Ru(TeO3)2 [P2_1/c, No. 14], 600 K | r2SCAN | 3rd-order/2nd-order force ratio in percent for thermal displacements with classical statistics 22 | percentage share of four-phonon interactions in the scattering of heat-conducting phonons 25 | coherence contribution to lattice thermal conductivity in percent 16
Y3Mg3PtCuZn [P-6, No. 174] | r2SCAN | EFG tensor eigenvalue V_zz for Y 4.06 ×10²¹ V/m² | EFG asymmetry (Y) 0.06 | EFG tensor eigenvalue V_zz for Mg -0.25 ×10²¹ V/m² | EFG asymmetry (Mg) 0.71 | unsigned quadrupole coupling constant (QCC) of Mg 1.22 MHz | maximum magnesium nuclear quadrupole resonance (NQR) frequency 0.339 MHz